Simulation summary

| crystal | symmetry | method | energy above hull [meV/atom] | cohesive energy [eV/atom] | states at Fermi level [per eV per atom] | unenhanced Sommerfeld coefficient [mJ/(mol K²)] | density [g/cm³] | formation energy with spin-orbit coupling [eV/atom] |
|---|---|---|---|---|---|---|---|---|
| Sc$_{3}$HfAu$_{4}$ | R$\bar{3}$m, #166 | DFT-r2SCAN | 46 | 4.76 | 0.73 | 13.68 | 11.76 | -0.779 |